First-principles data

| Crystal | Space group | System | Method | Remark | Result | experiment |
|---|---|---|---|---|---|---|
| RhSiTe3 | #148 | - | r2SCAN+rVV10 | - | average frequency weighted by the Rh partial VDOS 171 cm⁻¹; average frequency weighted by the Si partial VDOS 330 cm⁻¹; average frequency weighted by the Te partial VDOS 120 cm⁻¹ | - |
| CdS6I2 | #12 | - | r2SCAN+rVV10 | - | heat of formation -0.20 eV/atom | - |
| inverse spinel CuFe2O4 | Imma | - | PBE+D3 | D3 may have made this false | net magnetization 0.14 μB per atom | CuFe2O4 (spinel, Fd-3m): saturation moment per atom 0.186 μB (from saturation magnetisation) |
| h-MgO | - | - | r2SCAN+rVV10 | - | calculated lowest direct bandgap 4.05 eV | MgO (magnesia, Fm-3m): band gap 7.8 eV |
| Ca2Pt4AgGa3 | #115 | - | r2SCAN meta-GGA | - | incompressibility 116 GPa | - |
| Cs2LiAlBr6 | Fm-3m | - | r2SCAN+rVV10 | - | Cs 5p PDOS per atom integrated over occupied states 6.0; mean energy of the filled cesium 5p states measured from the valence band edge -6.48 eV; Al 3p PDOS per atom integrated over occupied states 1.6; Br 4p PDOS per atom integrated over occupied states 5.6; mean energy of the filled bromine 4p states measured from the valence band edge -1.48 eV | - |
| HgGa6Al | P4/mmm | at 10 GPa | r2SCAN meta-GGA | doubtful: the k-mesh, or the interpolation on it, may be too coarse | lattice constant a 3.874 angstrom; unit-cell edge length c 8.715 angstrom | - |
| RbAlH2 | Cmcm | - | r2SCAN+rVV10 | - | heat of formation -0.26 eV/atom | - |